Calculated properties

orthorhombic LaMn₂SiC (No. 63) by DFT (r2SCAN) => quadrupole coupling size (Mn) 29.4 MHz, highest NQR line (Mn) 8.41 MHz, field gradient Vzz (Si) -1.02 ×10²¹ V/m², field gradient's asymmetry (Si) 0.82, field gradient Vzz (C) -2.71 ×10²¹ V/m², field gradient's asymmetry (C) 0.56